Simulation summary

ε-MoO3 / r2SCAN+U / volume of the unit cell (8 atoms) 103.8 Å³
Cs2TiF2Br4 [C2/m] / PET-MAD-S 1.6 (machine-learned potential) / volume of the unit cell (18 atoms) 579.0 Å³ / volume per atom 32.17 Å³
PdPtS2Se2 [C2/m, monoclinic] / rev-vdW-DF2 / cell volume 254.4 Å³ / number of atoms in the cell 12
MnN3Sr2 [P-1, triclinic] / r2SCAN meta-GGA / volume of the conventional unit cell 185.2 Å³ / number of atoms in the cell 12 / volume per atom 15.43 Å³
Cd2GeTe4 [I-4, tetragonal] / HSEsol / unit cell volume 449.4 Å³ / number of formula units Z 2
Ga2InPd4Sc [P4/mmm, tetragonal] / MACE-MPA-0 (machine-learned potential) / unit cell volume 131.7 Å³ / number of formula units Z 1 / volume per atom 16.46 Å³
Cu3Si3Ti [Cmcm, orthorhombic] / r2SCAN meta-GGA / cell volume V (140 atoms) 1781 Å³
ordered Mg0.5Zn1.5Rh [P21/m, monoclinic] / SevenNet-0 (machine-learned potential) / unit-cell volume 175.9 Å³ / number of atoms in the cell 12
CdO7S2 [C2, monoclinic] / r2SCANh / cell volume 278.2 Å³ / number of atoms in the cell 20 / volume per atom 13.91 Å³
Al3Hf3N [Fd-3m, cubic] / r2SCAN meta-GGA / cell volume (112 atoms) 1781 Å³ / volume per atom 15.90 Å³
AlGe3Ni2 [C2221, orthorhombic] / DFT (PBEsol) / cell volume V (Z = 4) 341.6 Å³ / volume per atom 14.23 Å³
Ag2B [Pnnm, orthorhombic] / r2SCAN meta-GGA / unit cell volume 91.47 Å³ / number of formula units Z 2
CoGe2Pt3Si2 [Pm, monoclinic] / DFT (PBEsol) / unit cell volume (Z = 1) 116.7 Å³ / volume per atom 14.59 Å³
sinoite (N2OSi2) / SevenNet-0 (machine-learned potential) / unit cell volume 243.5 Å³ / number of formula units Z 4 / volume per atom 12.18 Å³
Co5NiAl6 [P2/m] / EAM (force field) / conventional cell volume 157.4 Å³ / number of formula units Z 1
Au2Mn6Sn [Fmmm, orthorhombic] / r2SCAN meta-GGA / cell volume V 578.2 Å³ / number of atoms in the cell 36
L12 Fe3Ni / SevenNet-l3i5 (machine-learned potential) / volume of the unit cell (4 atoms) 46.36 Å³
In5Nb2 [P4/mbm, tetragonal] / r2SCAN+D3(BJ) / volume of the unit cell (Z = 2) 298.0 Å³
B2 AlTi [Pm-3m, cubic] / PET-OMat-S (machine-learned potential) / unit cell volume (2 atoms) 32.23 Å³
Br7GaZr [Pc, monoclinic] / r2SCAN+rVV10 / volume of the unit cell (18 atoms) 641.9 Å³ / volume per atom 35.66 Å³
CoCu2 [P-3m1] / r2SCAN meta-GGA / volume of the unit cell (3 atoms) 33.91 Å³
BaGa2InZn [Imm2, orthorhombic] / r2SCAN+SOC / unit cell volume 237.8 Å³ / number of formula units Z 2
ordered In0.6Ga0.4As [I-4m2, tetragonal] / DFT (PBEsol) / conventional cell volume (20 atoms) 518.2 Å³
GaPd2 [P-62m, hexagonal] / DFT-LDA / cell volume 126.1 Å³ / number of atoms in the cell 9
BiCsF4Fr2H2 [I4/mmm, tetragonal] / r2SCAN+D3(BJ) / unit cell volume 509.0 Å³ / number of atoms in the cell 20
Ag2AlF5 [Immm, orthorhombic] / PET-MAD-S 1.6 (machine-learned potential) / unit cell volume 206.4 Å³ / number of atoms in the cell 16
Al6NbRu2 [Fmmm, orthorhombic] / DFT (PBEsol) / unit cell volume 528.2 Å³ / number of atoms in the cell 36 / volume per atom 14.67 Å³
CsIrO6Te [Imma, orthorhombic] / r2SCAN meta-GGA / volume of the conventional unit cell 525.2 Å³ / number of formula units Z 4 / volume per atom 14.59 Å³
spinel CdAl2O4 [Fd-3m] / r2SCAN meta-GGA / volume of the conventional unit cell (Z = 8) 589.6 Å³ / volume per atom 10.53 Å³
Th2Ir6B [Fm-3m] / r2SCAN meta-GGA / cell volume V (Z = 4) 592.9 Å³
Hf4S2Se8Ti [P3m1, trigonal] / PBE+D3(BJ) / cell volume V 345.2 Å³ / number of atoms in the cell 15 / volume per atom 23.02 Å³
Au4S4Zr [I-42m, tetragonal] / WC / unit cell volume (Z = 2) 394.7 Å³